We ran r2SCAN+rVV10 on trigonal YbBe$_{2}$P$_{2}$ (space group P-3m1) and found that its K$_{0}$ is 91 GPa.
We ran rev-vdW-DF2 on a two-dimensional crystal of rhombohedral Sc$_{2}$CF$_{2}$ (space group R-3m) (2 monolayers) and found that its cleavage energy E$_{cl}$ is 0.22 J m⁻².
When orthorhombic Ca$_{3}$Pd$_{5}$Al$_{6}$ (space group Pmmn) is calculated with r2SCAN, the mean atomic volume is 18.4 Å3/atom.
We ran r2SCAN+rVV10 on orthorhombic AsTe$_{3}$ (space group Cmmm) and found that its N(E$_{F}$) with SOC is 0.52 per eV per atom.
When tetragonal Sr$_{2}$CuO$_{4}$ (space group I4/mmm) is calculated with HISS, the calculated energy band gap is 0.00 eV.
We ran r2SCAN+rVV10 on CdZnS2 (space group I-42d) and found that its enthalpy of formation is -0.88 eV per atom.
We ran r2SCAN on trigonal Ba$_{3}$CaTa$_{2}$O$_{9}$ (space group P-3m1) and found that its Fröhlich coupling constant α for electrons is 2.90, its polaronic binding energy of a conduction electron is 186 meV, its polaron mass for electrons is 1.4 m_e, its Fröhlich polaron coupling constant for holes is 4.82, its polaron binding energy for holes is 319 meV and its polaron mass for holes is 8.2 m_e.
We ran r2SCAN on rhombohedral ordered Mg$_{0.8}$Hg$_{0.2}$S (space group R3m) and found that its elastic tensor component C$_{11}$ is 91.5 GPa, its elastic tensor component C$_{12}$ is 46.5 GPa, its elastic tensor component C$_{13}$ is 40.2 GPa, its elastic tensor component C$_{33}$ is 98.7 GPa, its elastic tensor component C$_{44}$ is 16.7 GPa and its elastic tensor component C$_{14}$ is -8.7 GPa.
When ilmenite-type ZnSiO3 (space group R-3) (+2.4% uniaxial strain along [0001]) is calculated with LAK, the calculated energy band gap is 4.63 eV.
We ran r2SCAN shifted to the HSE06 gap on orthorhombic GdAuOSe (space group Cmme) and found that its refractive index along the a axis at 589 nm is 3.47, its index of refraction along b at a wavelength of 589 nm is 3.72 and its c-axis refractive index at 589 nm is 3.03.
When valence-band holes in tetragonal AgIn$_{5}$Se$_{8}$ (space group P-42m) is calculated with HSE06+SOC, the thermopower at 900 K for a doping level of 1e+18 cm⁻³ is 732 μV K⁻¹, the thermopower at 900 K for a doping level of 1e+19 cm⁻³ is 561 μV K⁻¹, the thermopower at 900 K for a doping level of 1e+20 cm⁻³ is 362 μV K⁻¹ and the thermopower at 900 K for a doping level of 1e+21 cm⁻³ is 157 μV K⁻¹.
We ran r2SCAN+rVV10 on monoclinic Ba$_{8}$Rh$_{2}$O (space group C2/m) and found that its average volume of barium atoms by Bader partitioning is 47.3 Å^3, its average volume of rhodium atoms by Bader partitioning is 40.1 Å^3 and its average volume of oxygen atoms by Bader partitioning is 18.1 Å^3.